DFT results

We ran DFT-HSE06 on CuAgBaSeS [C2/m] and found that its cell volume is 470.6 Å³ and its number of atoms in the cell is 20.

When SrCd2Sb2 [P-3m1] is calculated with MACE-MPA-0 (machine-learned potential), the conventional cell volume (5 atoms) is 157.0 Å³ and the volume per atom is 31.39 Å³.

When MgZn6S6Se [R3m] is calculated with DFT-r2SCAN, the cell volume (hexagonal axes, Z = 3) is 856.9 Å³ and the volume per atom is 20.40 Å³.

When CoRhGe2 [Pmn21] is calculated with DFT (LDA), the volume of the unit cell (Z = 2) is 108.5 Å³.

When AlRhCo<sub>2</sub> [P4/mmm] is calculated with r2SCAN+rVV10, the unit cell volume is 49.54 Å³ and the number of formula units Z is 1.

We ran r2SCAN+D3(BJ) on ordered BiSbSe<sub>0.5</sub>Te<sub>2.5</sub> [C2/m] and found that its unit cell volume (20 atoms) is 660.5 Å³.

When Mn<sub>2</sub>BaP<sub>2</sub> [I4/mmm] is calculated with DFT-HSE06, the unit cell volume (Z = 2) is 221.6 Å³ and the volume per atom is 22.16 Å³.

We ran DFT-PBEsol on Nb<sub>2</sub>BaCsS<sub>6</sub> [P-3m1] and found that its unit cell volume (Z = 2) is 479.4 Å³.

When RuKS<sub>3</sub> [R-3m] is calculated with DFT-PBEsol, the volume of the conventional unit cell (hexagonal axes, Z = 6) is 664.8 Å³ and the volume per atom is 22.16 Å³.

We ran DFT-r2SCAN on B<sub>4</sub>P<sub>2</sub>AsSb [Cm] and found that its cell volume V (Z = 2) is 219.0 Å³.

We ran PBEsol+D3(BJ) on SnSe2 [P63/mmc] and found that its volume of the conventional unit cell (Z = 2) is 138.7 Å³.

We ran DFT-PBEsol on CoLiC<sub>4</sub>O<sub>4</sub> [P-43m] and found that its volume of the unit cell is 173.9 Å³ and its number of formula units Z is 1.

We ran DFT-PBEsol on Cd4S3Se [Pm] and found that its volume of the conventional unit cell is 408.3 Å³, its number of formula units Z is 2 and its volume per atom is 25.52 Å³.

When CuAgF<sub>4</sub> [P2<sub>1</sub>/c] is calculated with PBEsol+D3 (remark: doubtful: it relaxed to a cell whose proportions differ from the given one's by over 8%), the cell volume V is 137.1 Å³, the number of atoms in the cell is 12 and the volume per atom is 11.43 Å³.

When InBP2 [P-4m2] is calculated with DFT (LDA), the unit cell volume is 68.49 Å³, the number of formula units Z is 1 and the volume per atom is 17.12 Å³.

When ordered In<sub>0.125</sub>Ga<sub>0.125</sub>Al<sub>0.75</sub>P<sub>0.5</sub>As<sub>0.5</sub> [Imm2] is calculated with DFT-PBEsol, the conventional cell volume is 710.4 Å³ and the number of atoms in the cell is 32.

When ordered Ge<sub>0.625</sub>Si<sub>0.375</sub> [P3m1] is calculated with DFT-PBEsol, the cell volume is 172.7 Å³, the number of atoms in the cell is 8 and the volume per atom is 21.59 Å³.

When Al<sub>4</sub>PAs<sub>2</sub>Sb [R3m] is calculated with DFT-PBEsol, the unit cell volume (hexagonal axes) is 570.4 Å³ and the number of formula units Z is 3.

When PbZnCu<sub>2</sub>Te<sub>4</sub> [Aem2] is calculated with DFT-r2SCAN, the conventional cell volume (Z = 4) is 948.0 Å³ and the volume per atom is 29.62 Å³.

When Cu<sub>3</sub>Ir [Cmmm] is calculated with DFT-PBEsol, the unit cell volume is 97.93 Å³, the number of atoms in the cell is 8 and the volume per atom is 12.24 Å³.

When MoCr<sub>3</sub>Rb<sub>2</sub>F<sub>12</sub> [C2/m] is calculated with r2SCAN+U, the unit cell volume is 581.8 Å³, the number of formula units Z is 2 and the volume per atom is 16.16 Å³.

When CaCuO2 [P4/mmm] is calculated with DFT-PBEsol, the conventional cell volume is 46.14 Å³ and the number of atoms in the cell is 4.

We ran DFT-r2SCAN on Cr3Al2Si4 [C2] and found that its unit cell volume is 221.6 Å³, its number of formula units Z is 2 and its volume per atom is 12.31 Å³.

We ran PBE+D3(BJ) on SbNbBi<sub>2</sub>Br<sub>2</sub> [P-6m2] and found that its cell volume is 155.2 Å³, its number of atoms in the cell is 6 and its volume per atom is 25.87 Å³.

We ran rSCAN on SrPtAs [P-6m2] and found that its conventional cell volume (Z = 1) is 71.15 Å³.

When SnGa<sub>6</sub>La<sub>2</sub> [P-3m1] is calculated with DFT-r2SCAN, the conventional cell volume is 194.3 Å³ and the number of atoms in the cell is 9.

We ran DFT-r2SCAN on RhCoZrMg [F-43m] and found that its cell volume V (16 atoms) is 250.4 Å³.

We ran HISS on orthorhombic gadolinium scandate and found that its unit cell volume is 248.3 Å³, its number of formula units Z is 4 and its volume per atom is 12.42 Å³.

We ran DFT-PBEsol on 3R delafossite CuYO<sub>2</sub> (remark: doubtful: it relaxed to a cell whose proportions differ from the given one's by over 8%) and found that its unit cell volume (hexagonal axes, Z = 3) is 180.6 Å³.

We ran DFT-PBEsol on MoSi2-type Hf2Cu [I4/mmm] and found that its unit cell volume is 108.1 Å³ and its number of atoms in the cell is 6.

We ran r2SCAN+SOC on MoTaGe₂Si₂ [Amm2] and found that its volume of the unit cell (Z = 2) is 177.0 Å³.

When Al<sub>2</sub>NiAg [Pmma] is calculated with DFT-r2SCAN, the cell volume (Z = 2) is 114.0 Å³.